First-principles data

## Hg<sub>2</sub>Zn<sub>3</sub>Se<sub>3</sub>Te<sub>2</sub> (Cm, No. 8)
B3LYP results
theoretical band gap: 1.04 eV

## CdAu<sub>2</sub>Al (Cm, No. 8)
HISS+SOC results
theoretical band gap: 0.00 eV

## SnZnSSe (P3m1, No. 156), 2D slab, layer count 2
r2SCAN+rVV10 results
theoretical band gap: 1.23 eV

## AgBrCl6 (P-1)
HSE results
theoretical band gap: 1.53 eV

## Ba<sub>2</sub>AgCu (R3m, No. 160), ε<sub>biax</sub> = -3% in the (11-20) plane, all other strains zero
HSE results
theoretical band gap: 0.00 eV

## La<sub>4</sub>As (Pm-3m, No. 221)
HSE results
theoretical band gap: 0.00 eV

## Ca2NiMnO6 (P312)
HSE results
theoretical band gap: 3.11 eV

## GaAl5PAs5 (P3m1), -2.4% biaxial strain in the (0001) plane
r²SCAN results
theoretical band gap: 1.55 eV

## BiVO<sub>2</sub>(SeO<sub>3</sub>)<sub>2</sub> (P2<sub>1</sub>/c, No. 14)
r2SCAN0 results
theoretical band gap: 4.63 eV

## ZrTe (P6<sub>3</sub>/mmc, No. 194), at the lattice parameters of TiTe
OFR2 results
theoretical band gap: 0.00 eV

## cristobalite-like GeSe2 (I-42d)
GW (G₀W₀@r2SCAN) results
theoretical band gap: 2.77 eV
measured: GeSe2 (amorphous, glass): optical gap 2.24 eV (approximate)

## La<sub>2</sub>Ti<sub>4</sub>O<sub>11</sub> (P6<sub>3</sub>, No. 173)
HSE results
theoretical band gap: 4.37 eV

## Cu<sub>2</sub>Ag<sub>3</sub>Au<sub>3</sub> (Immm, No. 71)
r²SCAN results
theoretical band gap: 0.00 eV

## thoreaulite (SnTa<sub>2</sub>O<sub>6</sub>)
GGA-PBEsol results
theoretical band gap: 2.17 eV

## Zr3S5Te (P31m), sheet, 3 layers
rVV10 results
theoretical band gap: 0.69 eV

## Ca<sub>3</sub>LaSb<sub>3</sub> (R3c, No. 161)
HSE results
theoretical band gap: 0.57 eV

## CmPt2 (Fd-3m)
HSE results
theoretical band gap: 0.00 eV

## Sr<sub>4</sub>LaIn<sub>5</sub> (P4/mmm, No. 123)
r²SCAN results
theoretical band gap: 0.00 eV

## AmMg<sub>3</sub>P<sub>3</sub> (P6<sub>3</sub>/mmc, No. 194)
HSE results
theoretical band gap: 0.45 eV

## Pd<sub>2</sub>Se (C2/c, No. 15)
HSE results
theoretical band gap: 0.00 eV
measured: Pd2Se (phase not stated): band gap 0 eV (a metal, no gap)

## Mn<sub>4</sub>Pt<sub>15</sub>Zn (P4/mmm, No. 123)
r²SCAN results
theoretical band gap: 0.00 eV

## CaCuO2 (Cmcm)
HSE results
theoretical band gap: 3.52 eV
measured: CaCuO2 (P4/mmm): band gap 1.5 eV

## Li<sub>4</sub>TiOsO<sub>6</sub> (C2, No. 5)
HSE results
theoretical band gap: 2.18 eV

## CaAgAu<sub>3</sub> (Cmcm, No. 63)
HSE results
theoretical band gap: 0.00 eV

## YPtAuAg (I-4m2), +1% uniaxial strain along [001], other dimensions held
r²SCAN results
theoretical band gap: 0.00 eV

## NaSCN (Pnma, No. 62)
HSE results
theoretical band gap: 5.30 eV

## K<sub>2</sub>TaNbO<sub>6</sub> (R3m, No. 160), superlattice period 2 + 2
r²SCAN results
theoretical band gap: 2.62 eV
measured: KTa0.5Nb0.5O3 (alloy): band gap 3.6 eV

## Ba<sub>6</sub>Zn<sub>2</sub>HgIn<sub>3</sub> (Immm, No. 71), sheared by +6.75% between the [010] and [100] axes
HSE results
theoretical band gap: 0.00 eV

## Sc3Ga2Al2N7 (R3m), +2.4% uniaxial strain along [11-20]
GGA-PBEsol results
theoretical band gap: 0.61 eV

## HfTiCr<sub>4</sub> (F-43m, No. 216), superlattice period 1 + 1
HISS results
theoretical band gap: 0.00 eV

## NaCaMnCl5 (C2/c)
HSE results
theoretical band gap: 5.77 eV

## Pd (Fm-3m), (311) surface, 5.8 Å film
vdW-DF-C09 results
theoretical band gap: 0.00 eV
measured: bulk Pd (Fm-3m): band gap 0 eV (a metal, no gap)